Simulation summary

| crystal | symmetry | system | theory | remark | result |
|---|---|---|---|---|---|
| Cu3AuAg2Zn8 | Pm, #6 | - | OFR2 | doubtful: the cell's symmetry or starting geometry may have kept it from a lower structure | electronic density of states near the Fermi level (within about 0.4 eV) 0.247 states/eV per atom |
| Rb2Mg2PBi | P4mm | on the lattice of K2Mg2PBi | HSE06 hybrid DFT | - | computed band gap E_g 1.51 eV |
| CoVO3 | P-1, #2 | - | r²SCAN+U | - | calculated density 5.21 g cm⁻³; energy relative to the most stable decomposition products 15 meV per atom |
| Ag2TaV2S6 | P-1, #2 | - | r2SCAN meta-GGA | - | occupied S 3p band centre relative to the VBM -3.82 eV |
| Ba3SrBi2O9 | P-3m1, #164 | - | r²SCAN + SOC | The undoped crystal's own electrons and holes change the coefficient by 10 μV/K or more up to 10¹⁸ per cm³ at 600 K and up to 10²⁰ at 900 K, and the second set's often at heavier doping and lower temperature too. Those values, of which some even have their sign reversed, hang on the gap, and on giving electrons and holes the same relaxation time. r2SCAN usually makes a gap too narrow | intrinsic a-axis thermopower at 600 K -429 uV/K; intrinsic a-axis thermopower at 900 K -291 uV/K; undoped c-axis Seebeck coefficient at 600 K -418 uV/K; undoped c-axis Seebeck coefficient at 900 K -274 uV/K |
| Rb3Y2BiSe6 | C2/m, #12 | - | r²SCAN+rVV10 | - | computed E_g (direct) 3.10 eV; computed band-gap energy (incl. SOC) 2.32 eV |
| rock salt lithium bromide | - | Br vacancy migration, +1 charge state | RPA+ on HSE06's orbitals | - | energy barrier of the shortest elementary jump (3.87 Å) 0.73 eV |
| Rb3YSb2O6 | P-3m1, #164 | Sb-121 Mossbauer data | r2SCAN meta-GGA | - | Sb IS vs. InSb 0.64 mm/s; antimony nuclear quadrupole coupling e²Qq 13.29 mm/s; principal component of the electric field gradient at the antimony site -30.3 ×10²¹ V/m²; (V_xx − V_yy)/V_zz at the Sb site 0.00 |
| ZrZn2Ge | P4/mmm, #123 | - | DFT (PBEsol) | - | E_form -0.44 eV atom⁻¹ |
| HfRhIn | P-62m | - | r2SCAN meta-GGA | - | bulk modulus of elasticity 150 GPa |
| Rb4NaHg3F12 | Im-3m, #229 | - | r2SCAN meta-GGA | - | magnetization 0.032 T; P(E_F) -88 % |
| Mg2Pt3Si | R-3m | - | r2SCAN meta-GGA | - | cell volume per atom 16.0 Å3/atom |